TiW (space group Cmmm)
functional: PET-MAD-S 1.6 (machine-learned potential)
unit-cell volume: 64.46 Å³
number of atoms in the cell: 4

HfTiSi₂ (space group P2₁/m)
functional: DFT-PBEsol
unit-cell volume: 125.4 Å³
number of formula units Z: 2
volume per atom: 15.68 Å³

Ca₅Ag₄Zn (space group P4/mmm)
functional: r²SCAN+D4
unit-cell volume: 245.9 Å³
number of atoms in the cell: 10

BeZn₃S₂Te₂ (space group Amm2)
functional: DFT (r2SCAN)
unit-cell volume (Z = 2): 358.6 Å³

YPd (space group Cmcm)
functional: MS-PBEl
unit-cell volume: 180.1 Å³
number of atoms in the cell: 8

body-centered cubic Ta
functional: DFT-PBE
unit-cell volume: 36.39 Å³
number of atoms in the cell: 2

Nb₂Mo₂Co₃ (space group P3m1)
functional: DFT (r2SCAN)
unit-cell volume: 96.20 Å³
number of atoms in the cell: 7

TaSi₂C₃ (space group I4̄m2)
functional: DFT (r2SCAN)
unit-cell volume: 139.9 Å³
number of formula units Z: 2

CaSrNF (space group R3m)
functional: DFT (r2SCAN)
unit-cell volume (hexagonal axes): 212.2 Å³
number of formula units Z: 3

CsMnOF₃ (space group Pbam)
functional: PBE+U
unit-cell volume: 422.4 Å³
number of atoms in the cell: 24

Li₅ThP₃ (space group Cmcm)
functional: DFT (r2SCAN)
unit-cell volume (Z = 4): 597.6 Å³
volume per atom: 16.60 Å³

BeCO₃ (space group Pna2₁)
functional: PBE0
unit-cell volume (20 atoms): 212.2 Å³
volume per atom: 10.61 Å³

CoO (space group C2/m)
functional: r²SCAN+U
unit-cell volume (Z = 12): 232.8 Å³
volume per atom: 9.700 Å³

Ta₃TiW₄ (space group P4/mmm)
functional: LAK
unit-cell volume: 137.3 Å³
number of atoms in the cell: 8

Sr₂BeAs₂ (space group Cmc2₁)
functional: DFT-PBEsol
unit-cell volume (Z = 4): 514.3 Å³
volume per atom: 25.71 Å³

Cs₅P₅Se₁₂ (space group P4̄)
functional: r²SCAN-L
unit-cell volume: 1521 Å³
number of formula units Z: 2